DFT results

PET-OMat-S (machine-learned potential) predicts that Ti5Sn3 in P6_3/mcm, No. 193 has a unit cell volume of 307.7 Å³ and a number of atoms in the cell of 16.
r²SCAN gives V4CuGe2As in I4/mcm, No. 140 a unit cell volume of 446.7 Å³, a number of formula units Z of 4 and a volume per atom of 13.96 Å³.
r²SCAN predicts that AuIn5S8 in F-43m has a unit cell volume (Z = 4) of 1280 Å³ and a volume per atom of 22.85 Å³.
PET-OMAD-S (machine-learned potential) gives Hf4Si3Ge in Pm-3m a unit cell volume (8 atoms) of 149.9 Å³.
r²SCAN predicts that Mn2PdAl in I4/mmm, No. 139 has a unit cell volume of 119.2 Å³ and a number of formula units Z of 2.
r2SCAN+rVV10 predicts that Ti2VTeSe4 in P-1, No. 2 has a unit cell volume (16 atoms) of 356.2 Å³.
r²SCAN gives Mg3AsH in Pm-3m, No. 221 a unit cell volume of 82.85 Å³ and a number of formula units Z of 1.
r²SCAN gives Pt5Cu in Cmmm, No. 65 a unit cell volume (12 atoms) of 176.5 Å³.
PBE predicts that Cr2NiB2 in Cmcm, No. 63 has a unit cell volume of 354.4 Å³ and a number of atoms in the cell of 40.
PBEsol predicts that LuIn3 in Pm-3m, No. 221 has a unit cell volume of 91.76 Å³, a number of atoms in the cell of 4 and a volume per atom of 22.94 Å³.
SCAN+rVV10 gives Re2MoS5Se in Cm, No. 8 a unit cell volume (18 atoms) of 332.3 Å³ and a volume per atom of 18.46 Å³.
PBEsol predicts that WRuN in P4/nmm, No. 129 has a unit cell volume of 68.09 Å³ and a number of formula units Z of 2.